{"formula": "1L α-In2Se3 (octahedral In down) on a NiSi2(111) electrode", "xc": "r2SCAN+rVV10", "remark": "the sheet didn't stay whole", "unrelaxed work of adhesion [J/m2]": 0.669, "vertical distance between the monolayer and the surface [Å]": 2.514, "contact work function [eV]": 4.757, "vacuum level shift on adding the 2D layer [eV]": -0.714}
{"formula": "1L SnSe on an Os(0001) electrode", "xc": "r2SCAN+rVV10", "remark": "the sheet didn't stay whole", "unrelaxed work of adhesion [J/m2]": 2.60, "vertical distance between the monolayer and the surface [Å]": 2.46, "contact work function [eV]": 5.42, "vacuum level shift on adding the 2D layer [eV]": -1.08}
{"formula": "1L PtS2 on a Nb(110) electrode", "xc": "r2SCAN+rVV10", "remark": "the sheet didn't stay whole", "unrelaxed work of adhesion [J/m2]": 5.44, "vertical distance between the monolayer and the surface [Å]": 1.82, "contact work function [eV]": 4.71, "vacuum level shift on adding the 2D layer [eV]": 0.907}
{"formula": "monolayer α-In2Se3 (tetrahedral In down) on ZrSiSe", "xc": "r2SCAN+rVV10", "unrelaxed work of adhesion [J/m2]": 0.283, "vertical distance between the monolayer and the surface [Å]": 3.29, "contact work function [eV]": 4.86, "vacuum level shift on adding the 2D layer [eV]": 1.33}